| crystal | space group | method | result |
|---|---|---|---|
| GdBi | Fm-3m | r2SCAN+rVV10 | closest Gd–Bi contact distance 3.17 Å |
| tetragonal Fe1 Pt12 Zn3 | P4/mmm | r²SCAN | closest Fe–Pt contact distance 2.73 Å; Pt–Pt nearest-neighbor distance 2.73 Å; closest Pt–Zn contact distance 2.74 Å |
| ScUCl6 | C2/m | r2SCAN+rVV10 | closest Sc–Cl contact distance 2.49 Å; closest U–Cl contact distance 2.73 Å |
| trigonal F6 K1 Rh1 Tl1 | P312 | r²SCAN | closest Rh–F contact distance 1.94 Å; closest Tl–F contact distance 2.56 Å; closest K–F contact distance 2.69 Å |
| monoclinic I8 In2 Pb1 | C2/m | r2SCAN+rVV10 | closest In–I contact distance 2.69 Å; closest Pb–I contact distance 3.22 Å |
| rorisite (CaClF) | P4/nmm | r²SCAN | closest Ca–F contact distance 2.35 Å; closest Ca–Cl contact distance 2.95 Å |
| triclinic C16H11CdIN2O | P-1 | r2SCAN+rVV10 | closest H–C contact distance 1.08 Å; closest C–O contact distance 1.31 Å; closest N–C contact distance 1.33 Å; C–C nearest-neighbor distance 1.34 Å; closest Cd–O contact distance 2.25 Å; closest Cd–I contact distance 2.73 Å |
| monoclinic Ca2 Np1 Rb3 Se6 | C2/m | r2SCAN+rVV10 | closest Np–Se contact distance 2.78 Å; closest Ca–Se contact distance 2.97 Å; closest Rb–Se contact distance 3.37 Å |
| monoclinic Cs1 F4 | P21/c | r²SCAN | F–F nearest-neighbor distance 1.47 Å; closest Cs–F contact distance 2.94 Å |
| tetragonal Ca2 Pd1 Sn2 | P4/mbm | r²SCAN | closest Pd–Sn contact distance 2.76 Å; closest Ca–Sn contact distance 3.12 Å |
| monoclinic Bi1 La6 S2 Se3 | C2/m | r2SCAN+rVV10 | closest La–S contact distance 2.94 Å; closest La–Se contact distance 2.97 Å; closest La–Bi contact distance 3.15 Å |
| trigonal Al2 La3 O9 Rh1 | P-3m1 | r²SCAN | closest Al–O contact distance 1.88 Å; closest Rh–O contact distance 2.00 Å; closest La–O contact distance 2.70 Å |